DFT results

formula & symmetry & case & method & remark & result \\
\hline
monoclinic Y$_2$MgVO$_6$ & C2/m, No. 12 & - & r²SCAN+U & - & K/μ 2.09; speed of longitudinal sound waves 7.10 km/s; transverse sound velocity 3.84 km/s; Debye sound velocity v$_D$ 4.29 km/s; characteristic Debye temperature Θ 571 K; amorphous limit of the lattice thermal conductivity 1.6 W/(m·K) \\
hexagonal Er$_2$Rh$_{12}$Ge$_7$ & P-6, No. 174 & - & r²SCAN & - & shear modulus 72 GPa; Young's modulus 190 GPa \\
tetragonal Pd$_2$CuBe$_3$ & P4/mmm, No. 123 & - & r²SCAN & - & volume per atom 10.7 A^3/atom \\
Sr2Hg(BO3)2 & C2/m & - & r²SCAN shifted to the HSE06 gap & - & static refractive index n(0) 1.83; high-frequency dielectric constant 3.36; real part of the complex refractive index at 589 nm 1.86; long-wavelength birefringence 0.059; Δn at 589 nm 0.073; ν$_d$ 36 \\
amorphous Ge$_{32}$Se$_{44}$S$_{24}$ & - & - & r²SCAN+rVV10 & a learned potential made the glass & mass density ρ$_m$ 3.695 g/cm3; Young's modulus 16.251 GPa; average coordination number 2.637; bond length averaged over all bonds 2.327 angstrom; formation energy per atom (E$_{form}$) -0.226 eV atom⁻¹ \\
MgRhAu & Cmcm & - & HSE06 & - & theoretical band gap E$_g$ 0.00 eV \\
Sc2Mg2CuAu2Zn & P-4m2 & - & r²SCAN & - & N(E$_F$) with SOC 0.51 per eV per atom \\
tetragonal ScIr$_4$Ga$_3$ & P4/mmm, No. 123 & - & r²SCAN & - & g(E$_F$) 0.22 per eV per atom \\
monoclinic RbRe$_2$O$_2$F$_9$ & P2/c, No. 13 & - & r²SCAN+rVV10 & - & hole effective mass along a 8.1 m_e \\
rhombohedral MgNi$_4$O$_8$ & R-3m, No. 166 & - & r²SCAN+U & - & average Bader volume of Mg 4.4 Å³; average Bader volume of Ni 7.3 Å³; average Bader volume of O 12.5 Å³ \\
tetragonal HfPd$_{14}$Al & P4/mmm, No. 123 & neutral interstitial C atom, 32-site supercell & r²SCAN & - & average DOS within approximately ±0.4 eV of the Fermi level 0.778 states/eV per atom \\
PrZn2 & Imma & - & r²SCAN & - & Pr 5d contribution to N(E$_F$) in states per eV per Pr atom 1.48; Zn 3d contribution to N(E$_F$) in states per eV per Zn atom 0.014 \\